First-principles data

According to r²SCAN+U+rVV10, TlCdFe2Br8 in P1 has an energy above the convex hull of 77 meV/atom, a density of 4.62 g/cm³ and a formation energy with SOC of -0.766 eV per atom.